Calculated properties

Task: estimate the hybrid DFT (HSE06) result for the N_O defect in Li3NbO4 (P2/c) (at (x, y, z) = (0.27, 0.39, 0.5), Wyckoff 4g) (remark: further charges may be stable).
Answer: (+3/+2) CTL above the VBM 1.60 eV, (+3/+2) CTL below the CBM 3.88 eV, (+2/-1) CTL above the VBM 1.80 eV and (+2/-1) CTL below the CBM 3.67 eV

Q: What does DFT (r2SCAN) give for Ba2Ti11O24 (P1)?
A: The 5p-projected electron count per Ba site in the occupied bands is 5.9, the occupied Ba 5p band centre relative to the VBM is -10.64 eV, the 3d-projected electron count per Ti site in the occupied bands is 1.9, the occupied Ti 3d band centre relative to the VBM is -3.05 eV, the 2p-projected electron count per O site in the occupied bands is 4.9 and the occupied O 2p band centre relative to the VBM is -2.20 eV.

Q: What does DFT (r2SCAN) give for Ti3N (11-26) (R-3c)?
A: The surface formation energy is 2.40 J/m².

Q: What does HSEsol give for the (010) surface of Cu2Zn3 (Fdd2) (9.2 Å film)?
A: The work function φ is 4.41 eV.

Q: What does r²SCAN+rVV10 give for TaWS4 (Cmm2) (remark: elastically unstable)?
A: The elastic constant C44 is -7.5 GPa, the elastic constant C55 is 84.2 GPa and the elastic constant C66 is 24.2 GPa.

Q: What does r²SCAN+rVV10 give for C16H19NO3S (P21)?
A: The energy above the convex hull is 184 meV per atom, the E_coh per atom is 4.79 eV/atom and the density ρ is 1.44 g/cm^3.

Q: What does hybrid DFT (HSE06) give for SrV3O9 (C2221)?
A: The calculated E_gap is 1.55 eV.

Task: estimate the hybrid DFT (HSE06) result for the (001) surface of Bi2WO6 (C2/m) (ending in Bi over O, from the bulk band edges).
Answer: surface IP 6.10 eV

Q: What does DFT (r2SCAN) give for Sr8Mg2Au (C2/m)?
A: The total spin magnetization with SOC is 1.33 μB per formula unit.

Task: estimate the DFT (r2SCAN) result for Pd3Ag2Zn (Cmmm).
Answer: mean Pd Bader volume 16.5 Å³, mean Ag Bader volume 15.7 Å³ and mean Zn Bader volume 11.2 Å³

Q: What does r²SCAN+rVV10 give for NaClO4·2H2O (P-1) (remark: without LO-TO splitting)?
A: The highest-frequency Γ mode without LO–TO splitting is 3753 cm⁻¹.

Task: estimate the DFT (r2SCAN) result for CrGe4 (P4/mmm).
Answer: mean atomic volume 17.6 Å3/atom

Q: What does DFT (r2SCAN) give for TiNb2Au (P4mm)?
A: The real permittivity ε′ at 633 nm is -4.7 and the imaginary relative permittivity (2nk) at 633 nm is 24.

Task: estimate the DFT (PBEsol) result for TiCu3Al2 (P63/mmc).
Answer: bulk modulus K 139 GPa

Task: estimate the DFT (r2SCAN) result for Y6PS5 (C2/m).
Answer: visible transmittance T_vis at a film thickness of 10 nm 84 %, width of the hyperbolic region 0.00 eV and mean interband ε″ (800–2500 nm) 10

Q: What does DFT (r2SCAN) give for Ti4InBi (Cmmm)?
A: The mean interband ε″ (800–2500 nm) is 36.

Q: What does DFT (r2SCAN) give for BaSr2(BO3)2 (C2/m)?
A: The elastic constant C11 is 147 GPa, the elastic constant C12 is 23.9 GPa, the elastic constant C13 is 26.9 GPa, the elastic constant C22 is 157 GPa, the elastic constant C23 is 39.2 GPa and the elastic constant C33 is 45.0 GPa.

Task: estimate the PBEsol + spin-orbit coupling result for NiPtCuGa (Pmmm).
Answer: Tc (μ* = 0.10) 0.00 K and Tc (μ* = 0.16) 0.00 K

Q: What does r²SCAN+rVV10 give for DySeF (001) (P4/nmm) (remark: 4f levels left out)?
A: The surface electron affinity (semilocal DFT) is 5.17 eV and the VBM depth below vacuum (semi-local functional) is 6.38 eV.

Q: What does HSE06 + spin-orbit coupling give for Bi3AsS6 (Cmc21)?
A: The a-axis Seebeck coefficient αa (undoped, T = 900 K) is -294 μV K⁻¹, the undoped b-axis Seebeck coefficient at 900 K is 484 μV K⁻¹ and the intrinsic Seebeck coefficient along the c axis at 900 K is -184 μV K⁻¹.

Q: What does DFT (r2SCAN) give for La5Mg4Ag (P4/mmm)?
A: The magnetization is 0.010 T and the Fermi-level spin polarization is 12 %.

Q: What does r²SCAN + spin-orbit coupling give for electron transport in Ag2Al2Te3Se (C2)?
A: The peak relaxation-time-normalized power factor at 300 K is 1.5 ×10¹⁰ W/(m K² s), the peak relaxation-time-normalized power factor at 600 K is 6.4 ×10¹⁰ W/(m K² s) and the peak relaxation-time-normalized power factor at 900 K is 16 ×10¹⁰ W/(m K² s).

Task: estimate the DFT (r2SCAN) result for TiW2Cr2Co5Ge5 (Imm2).
Answer: bulk modulus K 176 GPa

Q: What does hybrid DFT (HSE06) give for Li3PdIn2O6 (C2/m)?
A: The calculated smallest direct band-gap energy Eg,dir is 2.04 eV.

Q: What does HSE12s give for Ir7Ni5 (Pmm2)?
A: The density of states within about 0.4 eV of the Fermi energy is 0.771 states/eV per atom.

Task: estimate the DFT (r2SCAN) result for Sc5Mg2Rh2Ag (P4/mbm).
Answer: ρλ figure of merit along the worst transport axis 29.3 ×10⁻¹⁶ Ω m²

Task: estimate the r²SCAN with HSE06 band edges result for the Fe_i defect in alpha-AlF3.
Answer: (+3/+2) CTL above the VBM 1.92 eV, (+3/+2) CTL below the CBM 8.59 eV, (+2/+1) CTL above the VBM 5.97 eV, (+2/+1) CTL below the CBM 4.54 eV, (+1/-1) CTL above the VBM 9.04 eV and (+1/-1) CTL below the CBM 1.47 eV

Q: What does DFT (r2SCAN) give for Ru4ZnSi3 (P4/mmm)?
A: The mean Ru Bader volume is 15.3 Å³, the mean Zn Bader volume is 9.5 Å³ and the mean Si Bader volume is 9.8 Å³.

Task: estimate the r²SCAN+rVV10 result for GeOSe (P21/c).
Answer: hydrostatic pressure coefficient of the energy gap -205 meV/GPa, calculated bandgap volume deformation potential αV 2.87 eV, calculated dE_g^dir/d ln V 3.47 eV and bulk modulus (K) 14.0 GPa

Q: What does r²SCAN+rVV10 shifted to the HSE06 gap give for KInBr4 (Pnna)?
A: The refractive index n along [100] at λ = 589 nm is 1.84, the refractive index along the b axis at 589 nm is 1.84 and the refractive index along the c axis at 589 nm is 1.83.

Task: estimate the DFT (r2SCAN) result for Rh5Ir6Zn (Immm).
Answer: real permittivity ε′ at 633 nm -31 and imaginary relative permittivity (2nk) at 633 nm 37

Task: estimate the rev-vdW-DF2 result for GaAlSe3 (Cmc21) (ε_biax = +1.2% in the (010) plane).
Answer: CBM effective mass 0.13 m0